First-principles data

Crystal & Space group & Theory & Result \\
\hline
Y3SnSb4 & Pm-3m & LDA & volume of the unit cell 225.6 Å³; number of atoms in the cell 8 \\
K2NiF4-type Ba2RuO4 & - & r2SCAN & unit cell volume 214.2 Å³; number of formula units Z 2 \\
V5S8 & C2/m & MACE-MPA-0 (machine-learned potential) & volume of the conventional unit cell 425.5 Å³; number of atoms in the cell 26 \\
wurtzite GaSb & P6_3mc & SevenNet-0 (machine-learned potential) & unit cell volume (4 atoms) 120.1 Å³ \\
rock-salt PbTe & - & GFN1-xTB (tight binding) & unit cell volume 240.8 Å³; number of formula units Z 4 \\
Na3TaS4 & P-43m & r2SCAN & volume of the unit cell 326.9 Å³; number of formula units Z 1; volume per atom 40.86 Å³ \\
KI2 & I4/mmm & r²SCAN+rVV10 & unit-cell volume (12 atoms) 524.9 Å³; volume per atom 43.74 Å³ \\
MgCd4Hg3Se8 & P3m1 & N12 & conventional cell volume 456.9 Å³; number of atoms in the cell 16; volume per atom 28.56 Å³ \\
AlGa2N3 & Cmc2_1 & r²SCAN+D3(BJ) & volume of the unit cell (Z = 4) 262.7 Å³ \\
La3Ag4In7 & C2/m & r2SCAN & unit cell volume (28 atoms) 692.7 Å³ \\
Ta3Sn & Pm-3n & r2SCAN & unit cell volume 148.3 Å³; number of atoms in the cell 8 \\
Ba2ZrTiN4 & P4mm & HSE06 & unit-cell volume 135.5 Å³; number of formula units Z 1 \\
half-Heusler LuPtSb & F-43m & r²SCAN+rVV10 & volume of the conventional unit cell 270.4 Å³; number of formula units Z 4; volume per atom 22.53 Å³ \\
Ba3Sr3Sb2P4 & P-62m & r²SCAN+rVV10 & unit cell volume (Z = 1) 402.8 Å³; volume per atom 33.57 Å³ \\
Al6P4SbAs & Cm & r2SCAN & cell volume 533.2 Å³; number of atoms in the cell 24; volume per atom 22.22 Å³ \\
Ag4In & R-3m & PET-OMat-S (machine-learned potential) & conventional cell volume (hexagonal axes) 287.4 Å³; number of formula units Z 3 \\